Simulation summary

formula & space group & theory & remark & energy of formation [eV/atom] & experimental value \\
\hline
cubic BaPtAs & P2$_{1}$3 & r²SCAN+rVV10 & - & -1.15 & - \\
tetragonal SrPt$_{2}$SbAs & P4/nmm & r²SCAN & - & -0.88 & - \\
monoclinic Ba$_{3}$As$_{4}$O & P2$_{1}$/c & r²SCAN+rVV10 & - & -1.46 & - \\
Ca2RhN2 & I4/mmm & r²SCAN & - & -0.71 & - \\
trigonal RbAgCeBr$_{6}$ & P$\bar{3}$1c & r²SCAN+rVV10 & - & -1.51 & - \\
monoclinic Sc$_{5}$SiSe$_{5}$ & Cm & r²SCAN & - & -1.71 & - \\
Ag2ZnCl4 & Ama2 & GGA-PBEsol & - & -0.70 & - \\
monoclinic Na$_{3}$Np$_{2}$VSe$_{6}$ & C2/m & r²SCAN & - & -1.57 & - \\
rhombohedral K$_{4}$BeP$_{2}$ & R$\bar{3}$m & r²SCAN+rVV10 & - & -0.51 & - \\
SrCaCoMoO6 & P42/m & r²SCAN & - & -2.53 & - \\
FrNb3O8 & Cmcm & r²SCAN & - & -2.84 & - \\
B1-molybdenum mononitride & - & SevenNet-0 (machine-learned potential) & - & -0.20 & MoN (phase not stated): formation enthalpy -17 kcal/mol, or -0.369 eV/atom \\
tetragonal Sc$_{2}$Rh$_{4}$Cu$_{2}$B & I4/mmm & MACE-MPA-0 (machine-learned potential) & - & -0.68 & - \\
β-bismuth arsenate & - & SCAN & doubtful: it includes the strain energy of another functional's geometry & -1.44 & BiAsO4 (phase not stated): formation enthalpy -795.21 kJ/mol (298.15 K) \\
trigonal KLiTcCl$_{6}$ & P$\bar{3}$1c & r²SCAN+rVV10 & - & -1.60 & - \\
trigonal Ti$_{3}$Ni$_{4}$Ga$_{2}$ & P$\bar{3}$m1 & r²SCAN & - & -0.50 & - \\
trigonal LaMg$_{2}$Sb$_{2}$ & P$\bar{3}$m1 & r²SCAN+rVV10 & - & -0.85 & - \\
Ac3Be2CrO8 & P-3m1 & r²SCAN+U & - & -3.28 & - \\
orthorhombic SrNi$_{5}$Si$_{3}$ & Cmcm & r²SCAN & - & -0.59 & - \\
tetragonal LaMo$_{2}$SiGeC & P4mm & PET-OMat-S (machine-learned potential) & - & -0.46 & - \\
tetragonal AlB$_{4}$N$_{5}$ & I$\bar{4}$m2 & DFT-LDA & - & -1.43 & - \\
orthorhombic CaAgAsO$_{4}$ & Cmcm & r²SCAN & - & -1.84 & - \\
full-Heusler Ru$_{2}$MnGe & - & GGA-PBEsol & - & -0.23 & - \\
NbBr2F2 & Immm & r²SCAN+rVV10 & - & -2.19 & - \\